First-principles data

We ran r2SCAN on VLi7N4 (space group P42/nmc) and found that its isotropic average of the static dielectric tensor is 10.6, its mean polar phonon frequency is 75 meV and its mean energy of the phonon modes ⟨Eph⟩ is 57 meV.